Computed values

YRu4As12 in Im-3; r2SCAN; reflectance at 450 nm 48 %; reflectance at 550 nm 46 %; reflectance at 633 nm 47 %; reflectance at 650 nm 47 %
HfRhTe4 in P2/m; r2SCAN+rVV10; density of states at the Fermi level with spin-orbit coupling 0.39 per eV per atom
MoHfAs in P-62m; r2SCAN; modulus of elasticity in shear 107 GPa; Young's modulus E 271 GPa; Poisson ratio 0.27; ρ 11.5 g cm⁻³; B 196 GPa; A_U 0.10
ZnBa2P2 in Ibam; DD-r2SCANH with spin-orbit coupling; calculated band-gap energy 1.45 eV
Sn2Ti5P2 in Cmce; r2SCAN; Re(ε) at 633 nm 0.67; dielectric loss factor ε″ at 633 nm wavelength 18
Sr3SbN in P63/mmc, 121Sb Mössbauer spectrum; r2SCAN+rVV10; Sb Mössbauer shift δ (w.r.t. InSb) 1.45 mm/s; quadrupolar coupling constant at the Sb nucleus -3.14 mm/s; principal component of the electric field gradient at the antimony site 7.17 ×10²¹ V/m²; EFG asymmetry parameter η at the Sb site 0.00
CuAgNiCo in Pmm2, [001] axis strained uniaxially by +0.5%; PBEsol; total magnetic moment per atom 0.50 Bohr magnetons per atom
VTi4S8 in R-3m; r2SCAN; principal component of the electric field gradient at the vanadium site 1.00 ×10²¹ V/m²; EFG asymmetry parameter η at the V site 0.00; absolute value of the nuclear quadrupole coupling constant of vanadium 1.26 MHz; highest V NQR frequency 0.270 MHz